Computed values

NbMnPt2 (space group P4/mmm) by r2SCAN => EFG asymmetry parameter η at the Nb site 0.00, Vzz(Mn) 1.28 ×10²¹ V/m², EFG asymmetry parameter η at the Mn site 0.00
CuNi2Se4 (space group Fd-3m) by r2SCAN => EFG asymmetry parameter η at the Se site 0.00
Ba4PbTi3O12 (space group Im-3m) by r2SCAN => EFG asymmetry parameter η at the Ti site 0.00, Ti NQCC (absolute value) 16.6 MHz, highest pure quadrupole resonance frequency of titanium 3.57 MHz
kalininite (ZnCr2S4) by r2SCAN => EFG asymmetry parameter η at the S site 0.00, S NQCC (absolute value) 5.19 MHz, highest pure quadrupole resonance frequency of sulfur 2.60 MHz
Ir2HfGa (space group P4/mmm) by r2SCAN => EFG asymmetry parameter η at the Hf site 0.00, Vzz(Ga) 2.47 ×10²¹ V/m², EFG asymmetry parameter η at the Ga site 0.00
La2BiSb (space group R-3m) by r2SCAN+rVV10 => EFG asymmetry parameter η at the Sb site 0.00, Sb NQCC (absolute value) 3.62 MHz, highest pure quadrupole resonance frequency of antimony 1.09 MHz
WNiRhPt3 (space group Cmcm) by r2SCAN => EFG asymmetry parameter η at the Rh site 0.99
RbLiPbCl6 (space group P312) by r2SCAN+rVV10 => EFG asymmetry parameter η at the Pb site 0.00, Vzz(Cl) 18.4 ×10²¹ V/m², EFG asymmetry parameter η at the Cl site 0.17, Cl NQCC (absolute value) 36.3 MHz, highest pure quadrupole resonance frequency of chlorine 18.3 MHz
V4FeIr5 (space group P4/mmm) by r2SCAN => EFG asymmetry parameter η at the Fe site 0.98
PdPtTe3 (space group R-3m) by r2SCAN+rVV10 => EFG asymmetry parameter η at the Pd site 0.00
SrCa2PdPt6B2 (space group R-3m) by r2SCAN => EFG asymmetry parameter η at the B site 0.00
Sr3NF3 (space group Pm-3m) by r2SCAN => EFG asymmetry parameter η at the F site 0.00
WPt2Ag (space group P4/mmm) by r2SCAN => EFG asymmetry parameter η at the W site 0.00, Vzz(Ag) 2.79 ×10²¹ V/m², EFG asymmetry parameter η at the Ag site 0.00
NiRhPdPt (space group I-4m2) by r2SCAN => EFG asymmetry parameter η at the Pd site 0.00
MgRhSn (space group P4/nmm) by r2SCAN => EFG asymmetry parameter η at the Sn site 0.00
Rh2Pt9Ag (space group P4/mmm) by r2SCAN => EFG asymmetry parameter η at the Rh site 0.00, Vzz(Ag) 1.54 ×10²¹ V/m², EFG asymmetry parameter η at the Ag site 0.00